triclinic ZnPb₃P₅O₉N₅ (P1)
functional: r²SCAN
net magnetic moment per formula unit: 0.00 μB

delta3-MoN
functional: r²SCAN
net magnetic moment per formula unit: 0.00 μB

Ti3MoSn2B4 (P-6m2)
functional: GGA-PBE
net magnetic moment per formula unit: 0.00 μB

orthorhombic Mn₂CaNAs (Cmcm)
functional: GGA-PBEsol
net magnetic moment per formula unit: 0.00 μB

4H-CdI₂ (P6₃mc)
functional: HSEsol
net magnetic moment per formula unit: 0.00 μB

L12 Ni₃Pt
functional: DFT-LDA
net magnetic moment per formula unit: 2.06 μB

tetragonal CoFe₆Ge (P4/mmm)
functional: r²SCAN
net magnetic moment per formula unit: 17.75 μB

trigonal YbCdO₂H₂Br₂ (P3m1)
functional: r2SCAN+rVV10
net magnetic moment per formula unit: 0.17 μB

trigonal CrRbTeO₆ (P312)
functional: HSE
remark: other calculations of this phase find no net moment
net magnetic moment per formula unit: 1.00 μB

monoclinic NiTa₂Te₂ (C2/m)
functional: r2SCAN+rVV10
remark: the magnetic order is undecided
net magnetic moment per formula unit: 0.00 μB

Ba(OH)2 (P212121)
functional: GGA-PBE
net magnetic moment per formula unit: 0.00 μB

Ni2MnGeO6 (P-1)
functional: r2SCAN+U
net magnetic moment per formula unit: 1.0 μB

Fe4PdPtB4 (P4/m)
functional: DFT-LDA
remark: another spin order may be lower
net magnetic moment per formula unit: 7.63 μB

trigonal SiRu₂O₆ (P3̄1m)
functional: DFT-LDA
net magnetic moment per formula unit: 0.00 μB

tetragonal SnTe₃ (P4/mmm)
functional: r2SCAN+rVV10
net magnetic moment per formula unit: 0.00 μB

Sc6CoTe2 (P-62m)
functional: r²SCAN
net magnetic moment per formula unit: 0.00 μB